First-principles data

DFT-r2SCAN predicts that Ba2Zn5Ga3 (P-4m2) has an energy width ΔE of the hyperbolic window of 0.00 eV and a mean ε2 over 800–2500 nm (interband only, no Drude term) of 35.
r2SCAN+rVV10 shifted to the HSE06 gap gives ZnBeTe2 (Pna21) a refractive index along the a axis at 589 nm of 2.82, a n (E ∥ b, λ = 589 nm) of 2.85 and a n_c(589 nm) of 2.87.
r2SCAN+rVV10 gives Ag2SnSe3 (Cmc21) an E_form of -0.3 eV per atom.
DFT-r2SCAN predicts that TaNb2B2 (P4/mbm) has an imaginary part of the dielectric constant due to interband transitions at 3 eV of 16 and an imaginary part of the dielectric constant due to interband transitions at 5 eV of 12.
r2SCAN shifted to the HSE06 gap predicts that olivine Li2ZnBr4 has a direct absorption edge (α = 1 μm⁻¹) of 5.18 eV, a calculated E_onset − E_g of 0.03 eV, a direct absorption edge (α = 10 μm⁻¹) of 5.66 eV, an α at 589 nm (direct transitions only) of 0.00 per μm and a theoretical maximum power conversion efficiency of a 0.5 μm thick solar cell from direct absorption of 0.0 %.
optB88-vdW predicts that the (100) surface of V3Cu (Cmmm) (9.2 Å film) has a work function Φ of 4.0 eV.
HSE06 + spin-orbit coupling gives holes in PbZrO3 (Imma) a thermopower S with 1e+18 carriers/cm³ at 900 K of 688 μV/K, a thermopower S with 1e+19 carriers/cm³ at 900 K of 490 μV/K, a thermopower S with 1e+20 carriers/cm³ at 900 K of 296 μV/K and a thermopower S with 1e+21 carriers/cm³ at 900 K of 129 μV/K.
DFT-HSE06 gives Hf2GaAl3 (R-3m) a lowest optical phonon frequency at Γ (imaginary shown as negative) of 108.8 1/cm.
rVV10 gives a sheet of ZrSnS3Se (Pmn21) (5 layers) a cleavage energy E_cl of 0.4 J m⁻².
r2SCAN+U gives La3MoO6 (R-3) an E_form of -3.3 eV per atom.
DFT-HSE06 predicts that KEu(NH2)3 (P21/c) has a calculated VBM–CBM gap of 0.7 eV.
rVV10 gives CdGaAlSeS2Te (P1) a calculated minimum vertical band gap of 1.310 eV.